DFT results

[revTPSS] Ir2GaAl in P4/mmm: unit-cell volume (4 atoms) = 54.17 Å³
[r²SCAN] LiAu2Sb in Pmmn: unit cell volume = 147.4 Å³, number of atoms in the cell = 8
[r²SCAN] Sc6C2S in P-31m: volume of the unit cell (Z = 1) = 170.8 Å³, volume per atom = 18.98 Å³
[r²SCAN] Br5 K3 N1 Na3 O2 in #2: cell volume V (Z = 2) = 742.3 Å³
[HSE06] La8Ti8Sb7AsO48 in P312: unit cell volume = 966.2 Å³, number of atoms in the cell = 72, volume per atom = 13.42 Å³
[PBE] intermetallic HfCoSn in #190: unit-cell volume (Z = 6) = 313.0 Å³
[PET-MAD-S 1.6+D3(BJ) (machine-learned potential)] Bi3 F4 S4 Sb1 in #6: unit cell volume (12 atoms) = 224.4 Å³
[r²SCAN] sodium mercury tin sulfide Na2HgSnS4 in #7: cell volume (16 atoms) = 436.8 Å³, volume per atom = 27.30 Å³
[PBE] RuNiCu in I4mm: unit-cell volume = 74.12 Å³, number of atoms in the cell = 6
[MS-PBEl] chalcopyrite magnesium germanium arsenide: unit cell volume = 404.2 Å³, number of formula units Z = 4
[r²SCAN] P2 Sc3 Te1 in #164: unit cell volume = 124.9 Å³, number of atoms in the cell = 6
[r²SCAN] HfZrO4 in P21/m: cell volume V (12 atoms) = 250.9 Å³
[PET-MAD-S 1.6 (machine-learned potential)] Cl2 F1 Rb1 in #123: volume of the conventional unit cell = 107.7 Å³, number of formula units Z = 1, volume per atom = 26.92 Å³
[optB88-vdW] Cs2 F5 Mo1 O1 in #107: volume of the unit cell (Z = 2) = 358.5 Å³, volume per atom = 19.92 Å³
[PBEsol] cesium strontium zinc selenide Cs2SrZn2Se4 in #12: cell volume V = 542.1 Å³, number of atoms in the cell = 18
[PBEsol] potassium zinc phosphide KZnP in #187: unit cell volume (Z = 1) = 71.37 Å³
[PET-OMAD-S (machine-learned potential)] Ti2TaRu3 in P4/mmm: unit cell volume = 87.49 Å³, number of atoms in the cell = 6
[B3LYP] beryllium mercury zinc sulfide BeHgZn2S4 in #160: volume of the unit cell (hexagonal axes, 24 atoms) = 496.8 Å³
[r²SCAN] P1 Rb6 Sb1 Te8 in #38: conventional cell volume (Z = 2) = 1381 Å³
[r²SCAN] intermetallic Ca6NiCd2 in #71: cell volume V (36 atoms) = 1128 Å³, volume per atom = 31.32 Å³
[CHGNet 0.3.0+D3(BJ) (machine-learned potential)] MoSSe in Cm: unit cell volume = 220.6 Å³, number of atoms in the cell = 12
[optB86b-vdW] W2TcSbSe5 in Cm: unit cell volume = 380.2 Å³, number of formula units Z = 2, volume per atom = 21.12 Å³
[r²SCAN] europium aluminum silicide EuAl2Si2 in #164: unit cell volume = 107.2 Å³, number of atoms in the cell = 5
[PBEsol] intermetallic MoCu2 in #139: volume of the unit cell = 76.05 Å³, number of formula units Z = 2